compound  space group  functional  ρ [g/cc]  decomposition energy ΔE$_d$ (compound minus competing phases) [meV/atom]  cohesive energy (E$_{coh}$) [eV atom⁻¹]  lab value
BaIF  Pnma  r²SCAN  4.86  41  4.55  BaIF (P4/nmm): density 5.45 g/cm³ (Eu-doped)